PdIr2F9 [P321]; DFT (r2SCAN); energy above hull: 45 meV/atom; cohesive energy: 3.71 eV/atom; states at Fermi level: 0.36 per eV per atom; unenhanced Sommerfeld coefficient: 10.2 mJ/(mol K²); density: 6.73 g/cm³; formation energy with spin-orbit coupling: -1.559 eV/atom